{"compound": "PbFeRu2", "space_group": "Fm-3m, No. 225", "method": "DFT (LDA)", "remark": "another spin order may be lower", "magnetic moment [μB per formula unit]": 4.06}
{"compound": "BiPtTe", "space_group": "P213", "method": "r2SCAN+rVV10", "magnetic moment [μB per formula unit]": 0.00}
{"compound": "InReSc2", "space_group": "Fm-3m, No. 225", "method": "r2SCAN+rVV10", "magnetic moment [μB per formula unit]": 0.00}
{"compound": "Rh3Ba2", "space_group": "Cmce, No. 64", "method": "DFT-r2SCAN", "magnetic moment [μB per formula unit]": 0.00}